First-principles data

Co on Cd's site in CdSiP2 in I-42d (in the growth that favours it most) was studied in r2SCAN with HSE06 band edges, where its formation energy with the Fermi level at midgap equals 1.24 eV. Within r2SCAN+SOC, holes in triclinic Cs₂Hg₃Sn₂S₈ in P1̄ is found to have a maximum PF/τ at 300 K of 8.2 ×10¹⁰ W/(m K² s). Within HSE, a (010)-oriented orthorhombic BaAl₄O₇ surface in Pnma (BaO-terminated, with Al beneath, from the bulk band edges) is found to have an E_vac − E_VBM of 6.81 eV. Within a learned potential, amorphous Ge21Se60S19 is found to have a mass density ρ_m of 3.558 g/cm³, a number of atoms per unit volume of 31.171 atoms/nm³ and a mean coordination number of 2.424. Within r²SCAN, monoclinic Ag₂In in C2/c is found to have a second-order elastic constant C11 of 121 GPa, a second-order elastic constant C12 of 68.0 GPa, a second-order elastic constant C13 of 66.4 GPa, a second-order elastic constant C22 of 114 GPa, a second-order elastic constant C23 of 68.6 GPa and a second-order elastic constant C33 of 125 GPa. tetragonal Ag₂HgO₄ in I4₁/a was studied in r²SCAN, where its average electron effective mass equals 2.70 m_e. orthorhombic Cu₂ZnGeTe₄ in Ama2 was studied in BLYP (remark: doubtful: it includes the strain energy of another functional's geometry), where its formation enthalpy equals -0.09 eV atom⁻¹. Within r2SCAN with HSE06 band edges, kesterite Ag₂ZnGeS₄ in I4̄ is found to have a p-type doping limit above the VBM of 0.20 eV and an n-type pinning energy below the conduction band minimum of 0.57 eV. Within r²SCAN, clinopyroxene zinc metasilicate in C2/c is found to have a frequency of the strongest IR mode of 895 cm-1, an I_IR of the strongest band of 730 km/mol, a total intensity of the IR-active modes of 3458 km/mol and a highest polar LO phonon frequency of 1125 cm-1. Within r2SCAN+rVV10, the Y(0001)/TiSi₂(001) (C54 type) interface (remark: this method failed its lab check) is found to have a work of interfacial separation per unit area of 2.95 J m-2, a W_adh (upper limit 2 × metal surface energy) of 2.42 J m-2 and a Young contact angle θ_Y of 0 degrees. monoclinic AcInO₂Se in P2₁/m was studied in r²SCAN, where its In-site V_zz equals -11.1 ×10²¹ V/m², its EFG asymmetry (In) equals 0.76, its In NQCC (absolute value) equals 207 MHz, its position of the highest-frequency peak in the indium NQR spectrum equals 32.8 MHz, its Ac-site V_zz equals 17.2 ×10²¹ V/m² and its EFG asymmetry (Ac) equals 0.42. Within r²SCAN, orthorhombic CuGa₃ in Immm is found to have a colour parameter L* of 91, a CIELAB red-green coordinate a* of -2, a b* of -3 and a CIELAB chroma of 4. hexagonal KNbS₂ in P6₃/mmc was studied in HSE06+SOC, where its intrinsic electrical conductivity divided by the relaxation time at 900 K equals 0.0038 ×10¹⁸ per Ω m s. Electrons in Ca2Al2O5 in Fmmm was studied in r2SCAN+SOC, where its S (600 K, doping 1e+18 cm⁻³) equals -490 μV/K, its S (600 K, doping 1e+19 cm⁻³) equals -294 μV/K and its S (600 K, doping 1e+20 cm⁻³) equals -122 μV/K. monoclinic Ba₂V₃O₉ in P2₁ was studied in PBEsol+DMFT, where its largest paramagnetic-state d-shell local moment at long times equals 0.992 Bohr magnetons and its maximum instantaneous local moment of a d shell equals 1.577 Bohr magnetons. hexagonal Hf₆CoGa₂ in P6̄2m was studied in r²SCAN, where its net magnetization equals 0.04 Bohr magnetons per atom. Within r2SCAN+rVV10, Tl2CeAg2Se4 in C2/m is found to have a ΔE(VB1–VB2) of 0.09 eV. monoclinic Sn₂TeSe₆ in C2/m was studied in r2SCAN+rVV10 shifted to the HSE06 gap, where its computed blueshift of the absorption onset from the bandgap equals 0.78 eV, its energy at which direct absorption first reaches 10 per micrometre equals 1.71 eV, its α at 589 nm (direct transitions only) equals 31 per μm and its limiting efficiency of a 0.5-micrometre-thick solar cell based on the direct absorption spectrum equals 9.4 %. hexagonal ScCu₃Ga₂ in P6₃/mmc was studied in r²SCAN, where its interband contribution to ε_2 at 0.5 eV equals 34, its interband contribution to ε_2 at 0.75 eV equals 48, its interband contribution to ε_2 at 1 eV equals 44, its interband contribution to ε_2 at 1.25 eV equals 47, its interband contribution to ε_2 at 1.5 eV equals 32 and its interband contribution to ε_2 at 2 eV equals 19. the Ge–Hg₀.₄₃₇₅Zn₀.₄₃₇₅Cd₀.₁₂₅S heterointerface (substrate: Ge(110)) was studied in HSE06+SOC, where its hole barrier from the first layer into the second layer equals 1.425 eV, its computed E_g(first layer) equals 0.716 eV and its computed E_g(second layer) equals 1.630 eV. trigonal Cu₂Al₇ in P3̄1m (with the lattice vectors of Ag₂Al₇) was studied in GGA-PBEsol (remark: doubtful), where its average DOS within approximately ±0.2 eV of the Fermi level equals 0.365 states/eV per atom. monoclinic AgZnAsS₃ in Cc was studied in r²SCAN, where its highest polar LO phonon frequency equals 392 cm-1. Within r²SCAN, orthorhombic Ca₃Ag₄Au₄ in Immm is found to have an average Bader charge of Ca of 1.47 e, an average Bader charge of Ag of -0.18 e and an average Bader charge of Au of -0.92 e. Within GGA-PBEsol, Ba2Bi2S7 in Imma is found to have an average DOS within approximately ±0.4 eV of the Fermi level of 0.276 states/eV per atom.